cubic GaAs(110)/cubic GaP(110) stack / r2SCAN+rVV10 (remark: this method missed its lab check) / conduction band offset (GaAs relative to GaP) -0.33 eV
cubic ZnSe(110)/cubic Ge(110) stack / r2SCAN+rVV10 with dielectric-dependent hybrid r2SCAN band edges (remark: this method missed its lab check) / conduction band offset (ZnSe relative to Ge) 0.40 eV [experiment: the interface of Ge with ZnSe: conduction band offset 0.51 eV (in size, average value, amorphous and crystalline Ge, photoemission)]
cubic CdSe(100)/zinc-blende ZnTe(100) stack, fit 2 / r2SCAN+rVV10 with dielectric-dependent hybrid r2SCAN band edges (remark: this method missed its lab check) / conduction band offset (CdSe relative to ZnTe) -1.47 eV [experiment: the interface of ZnTe with CdSe (zincblende): conduction band offset 1.22 eV (in size, film, type II alignment, x-ray photoelectron spectroscopy)]
P-3m1 BaMg2Bi2(0001) on F-43m BAs(110) / r2SCAN+rVV10 with HSE06 band edges / conduction band offset (BaMg2Bi2 relative to BAs) -0.69 eV
chalcopyrite CuAlTe2(110)/tetragonal CuGaTe2(110) stack / HSE (remark: this method missed its lab check) / conduction band offset (CuAlTe2 relative to CuGaTe2) 0.66 eV
F-43m BeTe(110) on I-42d CuInSe2(110) / r2SCAN+rVV10 with HSE06 band edges (remark: this method missed its lab check) / conduction band offset (BeTe relative to CuInSe2) 1.64 eV
zinc-blende BeTe(110)/cubic ZnS(110) stack / r2SCAN+rVV10 with HSE06 band edges (remark: this method missed its lab check) / conduction band offset (BeTe relative to ZnS) 0.70 eV